We ran DFT-r2SCAN on PbSn2Fe2V (Cmmm, #65) and found that its volume is 19.7 Å³/atom.

When BaCuSnSb (Cmcm) is calculated with r2SCAN+rVV10, the volume is 27.0 Å³/atom.

We ran r2SCAN+rVV10 on Ti3InSe6 (P-3m1, #164) and found that its volume is 22.4 Å³/atom.

We ran PET-OMat-S (machine-learned potential) on Ga3NiLa (I4mm, #107) (+1.5% [001] uniaxial strain) and found that its volume is 19.1 Å³/atom.

We ran rev-vdW-DF2 on CdI2-type HfSe2 (at 1 gigapascals) and found that its volume is 24.1 Å³/atom.

When Al6Rh2PtCo2Ru (Pmm2, #25) is calculated with DFT-PBEsol, the volume is 12.7 Å³/atom.

When a randomly mixed alloy of GdxY1−xTaO4 (x = 0.75) (C2/c, #15) is calculated with DFT-r2SCAN, the volume is 12.5 Å³/atom.

We ran r2SCAN+rVV10 on PtKCsS2 (Imm2, #44) and found that its volume is 26.5 Å³/atom.